Crystal & Space group & Theory & Result \\
\hline
ferroelectric sodium nitrite & - & vdW-DF3-opt2 & unit cell volume (8 atoms) 105.3 Å³; volume per atom 13.17 Å³ \\
In3Al2P3As2 & R3m & DFT-PBE & volume of the unit cell (hexagonal axes) 757.5 Å³; number of formula units Z 3 \\
Ta2Pb2CS2 & R-3m & vdW-DF3-opt2 & unit cell volume (hexagonal axes) 422.1 Å³; number of atoms in the cell 21 \\
bixbyite-type chromium sesquioxide & - & DFT-HSE06 & cell volume V (80 atoms) 791.2 Å³ \\
SiSH2 & Cm & SCAN+rVV10 & conventional cell volume 139.4 Å³; number of atoms in the cell 8 \\
TaO2Br & P4/mmm & DFT-PBE & unit cell volume (Z = 1) 80.45 Å³; volume per atom 20.11 Å³ \\
Cd5S3Se2 & R3m & PET-OMat-S (machine-learned potential) & volume of the conventional unit cell (hexagonal axes, 30 atoms) 828.1 Å³ \\
calcium titanium trioxide & Pna21 & DFT-r2SCAN & volume of the unit cell 675.0 Å³; number of atoms in the cell 60 \\
RhGeO4 & Cmmm & DFT-r2SCAN & unit cell volume 119.0 Å³; number of atoms in the cell 12 \\
Y5AgSn3 intermetallic & P63/mcm & DFT-r2SCAN & cell volume V 484.0 Å³; number of atoms in the cell 18 \\
fcc gold & - & PBE+D3 & volume of the unit cell 68.70 Å³; number of atoms in the cell 4 \\
NaHg3O2 (sodium mercury oxide) & Pmma & PBE+D3(BJ) & volume of the unit cell (12 atoms) 235.7 Å³ \\
Hf6Zr8Pd7 intermetallic & I4/mmm & DFT-PBEsol & unit cell volume 803.9 Å³; number of formula units Z 2 \\
LaMgSnH & P-6m2 & DFT-PBE & unit cell volume 85.48 Å³; number of formula units Z 1; volume per atom 21.37 Å³ \\
Cd3PSb & Pmm2 & DFT-PBE & conventional cell volume (Z = 1) 140.2 Å³; volume per atom 28.04 Å³ \\
Ti4C2SSe & P-6m2 & DFT-PBEsol & cell volume V 100.4 Å³; number of atoms in the cell 8 \\